Computed values

Calculations on HfZrN2O (I4mm, no. 107) with DFT-r2SCAN yield a unit cell volume (10 atoms) of 174.8 Å³.
Calculations on Ag3AuSn4Sb4 (P-43m, no. 215) with HISS yield a volume of the unit cell (Z = 1) of 316.7 Å³.